[r2SCAN] largely disordered Sr3Be on amorphous HfO2 with 7 O/nm² between them (remark: a learned potential made the glass): vacuum WF of the gate electrode with the dielectric removed = 2.759 eV
[r2SCAN] crystalline CrPd/a-Al2O3, interfacial oxygen 7 nm⁻² (remark: a learned potential made the glass): vacuum WF of the gate electrode with the dielectric removed = 5.318 eV, unrelaxed work of separation = 2.097 J/m²
[r2SCAN] Pb3Mo/a-HfO2 (remark: a learned potential made the glass): vacuum WF of the gate electrode with the dielectric removed = 3.886 eV, unrelaxed work of separation = 0.379 J/m²
[r2SCAN] crystalline Mo3TaC4/a-HfSiO4, interfacial oxygen 4.5 nm⁻² (remark: a learned potential made the glass): vacuum WF of the gate electrode with the dielectric removed = 5.301 eV
[r2SCAN] largely disordered LuRe/a-HfO2, interfacial oxygen 4.5 nm⁻² (remark: a learned potential made the glass): vacuum WF of the gate electrode with the dielectric removed = 3.352 eV